Calculated properties

r2SCAN+rVV10 predicts that P4/nmm BiOI(001) on P4/nmm PbClF(001) has a work of separation of 0.342 J/m², a shortest distance across of 3.71 Å and an interface dipole of -0.265 eV.
DFT (r2SCAN) gives RhIr$_3$Si$_4$ [#6] a magnetisation of 0.012 T and a spin polarisation at Fermi level of 11 %.
r2SCAN+rVV10 gives Ba$_2$Ge$_2$Te$_5$ [#33] a mean Bader basin volume (Ba) of 28.6 Å³, a mean Bader basin volume (Ge) of 19.9 Å³ and a mean Bader basin volume (Te) of 42.4 Å³.
AMSET (on r2SCAN's bands) predicts that half-Heusler ZrPdSn has a mobility of electrons in the cell of 203.9 cm²/(V s) and a mobility of holes in the cell of 98.1 cm²/(V s).